DFT results

Zr₅Bi₄ (I4/m) by r2SCAN+rVV10 → 4d-projected local density of states at the Fermi level per eV per zirconium atom 1.17, 6s-projected local density of states at the Fermi level per eV per bismuth atom 0.010, 6p-projected local density of states at the Fermi level per eV per bismuth atom 0.18
NaCu₂MnCl₆ (C2/c) by r2SCAN+U → total magnetic moment per atom 0.4 μB/atom
SrEu(CN₂)I₂ (Cm) by r2SCAN → Eu 5d PDOS per atom integrated over occupied states 0.9, barycentre of the filled part of the Eu 5d band referenced to the valence band edge Ev -4.96 eV, Eu 4f PDOS per atom integrated over occupied states 7.0, barycentre of the filled part of the Eu 4f band referenced to the valence band edge Ev -0.09 eV, C 2p PDOS per atom integrated over occupied states 1.9, barycentre of the filled part of the C 2p band referenced to the valence band edge Ev -7.54 eV
Ni6GaAl (P4/mmm) by r2SCAN (remark: metallic, and in good metals electrons carry most of the heat) → B/G ratio 2.11, longitudinal wave speed cL 6.26 km/s, vt 3.38 km/s, average speed of sound 3.77 km/s, Debye temperature 504 K, theoretical minimum κL 1.5 W/(m K)